Calculated properties

When the (110) surface of Pb5SSe2Te2 [I4mm] (8.8 Å film) is calculated with HISS, the surface ionization energy is 5.1 eV.

We ran r2SCAN on the YSbSe₃(001) surface [No. 11] and found that its surface ionization energy is 5.9 eV.

When the rock salt MgS(110) surface (terminated by a half layer of MgS over MgS, from the bulk band edges) is calculated with HSE06, the surface ionization energy is 6.0 eV.

When the (11-20) surface of manganese selenide (MnSe) [No. 186] (terminated by MnSe over MnSe, from the bulk band edges) is calculated with HSE06, the surface ionization energy is 6.6 eV.

When the (111) surface of MnF2 [Fm-3m] is calculated with r2SCAN+U, the surface ionization energy is 6.9 eV.

We ran HSE06 on the (001) surface of lanthanum copper molybdenum oxide (La₄Cu₃MoO₁₂) [No. 11] (terminated by O over La₂MoO₅, from the bulk band edges) and found that its surface ionization energy is 6.5 eV.

When the Ga₃NP₂(100) surface [No. 119] (3.6 Å thick film) is calculated with PBEsol+D3, the surface ionization energy is 5.0 eV.

We ran r2SCAN on the (100) surface of strontium platinum iridium oxide (Sr₂PtIrO₆) [No. 12] (terminated by Sr over O, from the bulk band edges) (remark: The ionisation energy lies outside the usual range, so it may be wrong) and found that its surface ionization energy is 1.1 eV.

We ran HSE06 on the Ca₃PI₃(110) surface [No. 214] (terminated by a half layer of Ca₂I₄ over PI₃, from the bulk band edges) and found that its surface ionization energy is 5.6 eV.

When the (100) surface of cesium zinc chloride (Cs₃ZnCl₅) [No. 140] is calculated with r2SCAN, the surface ionization energy is 6.0 eV.

We ran r2SCAN+rVV10 on the HgInAsSe(11-20) surface [No. 160] and found that its surface ionization energy is 5.4 eV.

We ran r2SCAN on the (0001) surface of strontium magnesium hydride (Sr₂MgH₆) [No. 164] and found that its surface ionization energy is 3.9 eV.

We ran HSE06 on the BaSrHfSnO₆(100) surface [No. 216] (terminated by BaSrO₂ over HfSnO₄, from the bulk band edges) and found that its surface ionization energy is 5.1 eV.

When the (011) surface of strontium erbium copper sulfide (SrErCuS₃) [No. 63] (terminated by Cu over S, from the bulk band edges) is calculated with HSE06 (remark: 4f levels left out), the surface ionization energy is 6.1 eV.

When the (100) surface of gold thallium sulfide (AuTlS₂) [No. 127] (14.8 Å thick film) is calculated with PBEsol, the surface ionization energy is 5.1 eV.

We ran HSE06 on the half-Heusler TmNiBi(111) surface (terminated by Tm over Ni, from the bulk band edges) (remark: 4f levels left out) and found that its surface ionization energy is 3.2 eV.

When the (001) surface of alpha-Mg2V2O7 [P21/c] (ending in O (out of MgVO) over half a plane of O, MgV (out of MgVO) and O, from the bulk band edges) is calculated with r2SCAN, the surface ionization energy is 8.5 eV.

We ran HSE06 on the (111) surface of NaSbF6 [Fm-3m] (ending in half a plane of Na over 3 F, from the bulk band edges) and found that its surface ionization energy is 11.8 eV.

We ran HSE06 on the Cu₂CdSiTeS₃(11-1) surface [No. 8] (terminated by a half layer of Cd over S, from the bulk band edges) and found that its surface ionization energy is 5.6 eV.

We ran HSE06 on the Sr₂N₂Cl(010) surface [No. 15] (4.1 Å thick film) and found that its surface ionization energy is 1.8 eV.

When the (0001) surface of BaAl2Sb2O7 [R32] (ending in half a plane of Ba over 3 O, from the bulk band edges) is calculated with r2SCAN, the surface ionization energy is 4.9 eV.

When the (01-12) surface of radium tin telluride (Ra₃Sn₂Te₆) [No. 167] is calculated with r2SCAN, the surface ionization energy is 4.5 eV.

We ran HSE06 on the (011) surface of BaIn2Se4 [Fddd] (ending in Se over 3 Se, from the bulk band edges) and found that its surface ionization energy is 6.4 eV.

When a sheet of Ca2In2S5 (two layers, parallel, S over S) is calculated with rVV10, the ionization energy is 5.8 eV.